First-principles data

We ran r²SCAN on Sc2Rh5Ge (space group Pbam) and found that its energy above hull is 0.0 meV/atom, its cohesive energy is 5.74 eV/atom, its states at Fermi level is 0.57 per eV per atom, its unenhanced Sommerfeld coefficient is 10.64 mJ/(mol K²) and its density is 9.51 g/cm³. When Sr3MgPd8 (space group R3m, rhombohedral) is calculated with r²SCAN, the energy above hull is 59 meV/atom, the cohesive energy is 3.91 eV/atom, the states at Fermi level is 0.59 per eV per atom, the unenhanced Sommerfeld coefficient is 16.6 mJ/(mol K²) and the density is 8.11 g/cm³. We ran r²SCAN on Sc2ZnSi (space group P21/m, monoclinic) and found that its energy above hull is 65 meV/atom, its cohesive energy is 4.15 eV/atom, its states at Fermi level is 0.73 per eV per atom, its unenhanced Sommerfeld coefficient is 6.88 mJ/(mol K²) and its density is 4.01 g/cm³. We ran r²SCAN on Ti6NiSn2 (space group P-62m, hexagonal) and found that its energy above hull is 30 meV/atom, its cohesive energy is 4.71 eV/atom, its states at Fermi level is 0.57 per eV per atom, its unenhanced Sommerfeld coefficient is 12.06 mJ/(mol K²), its density is 6.11 g/cm³ and its formation energy with spin-orbit coupling is -0.348 eV/atom.